First-principles data

| compound | symmetry | theory | result |
|---|---|---|---|
| MgCoO₂ | P2₁/m | r2SCAN+U | volume of the unit cell 152.2 Å³; number of formula units Z 4 |
| Ba₂HoBiO₆ | Fm3̄m | DFT (r2SCAN) | volume of the unit cell (Z = 4) 632.0 Å³; volume per atom 15.80 Å³ |
| NaHgSe | C2/m | DFT-PBEsol | volume of the unit cell (12 atoms) 329.5 Å³ |
| PtNi2Al3 | P4/mmm | DFT (r2SCAN) | volume of the unit cell (Z = 1) 75.88 Å³; volume per atom 12.65 Å³ |
| Cr₅Si₃ | P6₃/mcm | DFT-PBEsol | volume of the unit cell (16 atoms) 186.6 Å³ |
| SmO(OH) | R3m | DFT (r2SCAN) | volume of the unit cell (hexagonal axes, Z = 3) 166.8 Å³ |
| TiN | P6₃/mmc | DFT-PBEsol | volume of the unit cell (8 atoms) 76.79 Å³ |
| MgVBr₄ | P2/m | r2SCAN+D3(BJ)-ATM | volume of the unit cell (6 atoms) 157.2 Å³ |
| LaZn₂GaAl | Imm2 | DFT-PBEsol | volume of the unit cell (10 atoms) 191.1 Å³ |
| Na₆PuO₆ | R3̄ | DFT (r2SCAN) | volume of the unit cell (hexagonal axes) 537.8 Å³; number of atoms in the cell 39 |
| Ca₂ScPt₇As₃ | I4̄m2 | DFT (r2SCAN) | volume of the unit cell (Z = 2) 475.0 Å³; volume per atom 18.27 Å³ |
| wolframite-type MgMoO4 | P2/c | DFT (r2SCAN) | volume of the unit cell (12 atoms) 130.2 Å³ |
| Ta₃Fe₂Si | Fd3̄m | DFT (r2SCAN) | volume of the unit cell 1395 Å³; number of formula units Z 16 |
| Cu2Se | C2/m | r2SCAN+D3(BJ) | volume of the unit cell 191.3 Å³; number of atoms in the cell 12; volume per atom 15.94 Å³ |
| TaNi3 | P21/m | DFT (r2SCAN) | volume of the unit cell (Z = 4) 192.0 Å³ |
| TiNbRuAl5 | P4/mmm | DFT (r2SCAN) | volume of the unit cell (8 atoms) 122.4 Å³ |